Simulation summary

crystal; space group; functional; formation energy [eV/atom]
Ni3Pt2Cu3; Pmmm; r2SCAN; -0.07